Simulation summary

With DFT-r2SCAN, we obtain for Ba4EuPt3O12 [C2/m] an E_f of -2.0 eV per atom.

Experiment gives Fe7Se8 (ordered NiAs type) a saturation moment per atom of 0.0933 μB. With DFT-r2SCAN, we obtain for Fe7Se8 [P3121] a total magnetic moment per atom of 0.3 μB per atom.

Calculations on orthorhombic BaCaMnTe₃ [Pnma] with r2SCAN+rVV10 yield a vibrational free energy at 50 K of 18 meV atom⁻¹, a vibrational free energy at 100 K of 10 meV atom⁻¹, a vibrational free energy at 200 K of -19 meV atom⁻¹, a vibrational free energy at 298 K of -61 meV atom⁻¹, a vibrational free energy at 600 K of -233 meV atom⁻¹ and a vibrational free energy at 1000 K of -520 meV atom⁻¹.

With DFT-r2SCAN, we obtain for orthorhombic ordered Ge₀.₇₅Si₀.₂₅O₂ [Cmmm] a mass density of 5.81 g/cm^3, a decomposition energy ΔEd (compound minus competing phases) of 50 meV atom⁻¹ and an atomisation energy per atom of 5.32 eV per atom.

With BEEF-vdW, we obtain for the (311) facet of antifluorite Ca₂Sn (11.3 Å thick) (remark: doubtful: it includes the strain energy of another functional's geometry) a surface formation energy of 0.9 J m-2.

With DFT-r2SCAN, we obtain for tetragonal Ti₂VNi [P4/mmm] a cell volume per atom of 14 Å³/atom.

With DFT-r2SCAN, we obtain for hexagonal Ti₆MnAs₂ [P-62m] a Ti-3d N(EF) per eV per Ti atom of 0.81, a Mn-3d N(EF) per eV per Mn atom of 0.51, an As-4s N(EF) per eV per As atom of 0.006 and an As-4p N(EF) per eV per As atom of 0.062.

With DFT-HSE06, we obtain for hexagonal RePt₃ [P6₃/mmc] a cell volume per atom of 15 Å³/atom.

Calculations on tetragonal TaTiMoPd [P4mm] (shear strain of +4.5% between the [100] and [001] directions) with PBEsol+DMFT yield a largest paramagnetic-state d-shell local moment at long times of 0.099 μB, a largest instantaneous d-shell magnetic moment of 1.701 μB and a mass enhancement m*/m of 1.083.

With DFT-r2SCAN, we obtain for monoclinic La₅Ta₂O₁₂ [C2/m] an elastic stiffness constant C44 of 44.9 GPa, an elastic stiffness constant C55 of 57.3 GPa, an elastic stiffness constant C66 of 53.7 GPa, an elastic stiffness constant C15 of 5.0 GPa, an elastic stiffness constant C25 of 0.3 GPa and an elastic stiffness constant C35 of 4.3 GPa.

Calculations on Zn on K's site in K2Zn(H2P2O7)2·2H2O [P-1] (in the growth that favours it most) with r2SCAN with HSE06 band edges yield a defect formation energy of the +1 charge state for EF at the valence band edge of -1.20 eV, a defect formation energy of the 0 charge state for EF at the valence band edge of 3.04 eV and a defect formation energy of the -1 charge state for EF at the valence band edge of 7.83 eV.

Calculations on orthorhombic VCr₅ [Cmmm] with DFT-r2SCAN yield a lattice constant a of 4.032 angstrom, a lattice parameter b of 12.09 angstrom, a unit-cell parameter c of 2.851 angstrom, a mass density of 7.428 g/cm^3, a mean nearest-neighbor separation of 2.448 angstrom and a shortest interatomic distance of 2.437 angstrom.

With r2SCAN+rVV10, we obtain for trigonal TlCdSbCl₆ [P312] an energy separation between the two highest valence bands of 1.25 eV.

Calculations on triclinic C₁₀H₁₄N₄O₃ [P-1] with HSE12s (remark: doubtful) yield a direction-averaged hole mass mh (harmonic mean) of 6.080 m₀.

With r2SCAN+SOC, we obtain for electrons in the conduction band of orthorhombic YPS [Pnma] (remark: The undoped crystal's own electrons and holes change the coefficient by 10 μV/K or more up to 10¹⁸ per cm³ at 600 K and up to 10¹⁹ at 900 K, and the second set's often at heavier doping and lower temperature too. Those values hang on the gap, and on giving electrons and holes the same relaxation time. r2SCAN usually makes a gap too narrow. HSE06 gives these bands a gap of 0.89 eV) a (PF/τ)_max (300 K) of 8.9 ×10¹⁰ W/(m K² s), a (PF/τ)_max (600 K) of 19 ×10¹⁰ W/(m K² s) and a (PF/τ)_max (900 K) of 33 ×10¹⁰ W/(m K² s).

With r2SCAN+rVV10, we obtain for face-centered cubic Rh(100) on rhombohedral Ba₂NF(10-14) (remark: this method failed a lab check: work of separation) a separation work of 2.01 J m-2.